Calculated properties

Q: What does PET-MAD-S 1.6 (machine-learned potential) give for As3CsMg2Sn2 [Pmmm]?
A: The cell volume (8 atoms) is 240.6 Å³.